First-principles data

Task: estimate the r2SCAN+rVV10 result for Cu2TcI6 in R-3.
Answer: hole mass (in the ab plane) 0.60 m_e and hole mass (along c) 12 m_e

Q: What does r2SCAN meta-GGA give for K5BaH7 in Cmcm?
A: The hole mass (along a) is 3.2 m_e, the hole mass (along c) is 4.0 m_e and the hole mass (along b) is 11 m_e.

Task: estimate the r2SCAN+U+rVV10 result for CrCo2RbCl8 in R-3.
Answer: hole mass (in the ab plane) 5.1 m_e and hole mass (along c) 33 m_e

Q: What does r2SCAN+rVV10 give for Cs2PtTeSe in Imm2?
A: The hole mass (along c) is 0.80 m_e, the hole mass (along a) is 0.97 m_e and the hole mass (along b) is 1.9 m_e.

Task: estimate the r2SCAN+U result for In2V2O7 in Cm.
Answer: hole mass (at 22° from a) 1.3 m_e, hole mass (along b) 2.1 m_e and hole mass (at 22° from the normal to the ab plane) 6.5 m_e

Task: estimate the r2SCAN+U result for MnFe3Sb2P6O24 in P1.
Answer: hole mass (at 6° from [011]) 3.3 m_e and hole mass (at 9° from [01−1]) 17 m_e

Q: What does r2SCAN+rVV10 give for TaLi3SeS3 in R3m?
A: The hole mass (in the ab plane) is 2.3 m_e and the hole mass (along c) is 2.9 m_e.

Q: What does r2SCAN+rVV10 give for PrTlP2Se6 in P2_1/c?
A: The hole mass (at 7° from the normal to the bc plane) is 1.0 m_e, the hole mass (along b) is 2.2 m_e and the hole mass (at 7° from c) is 2.7 m_e.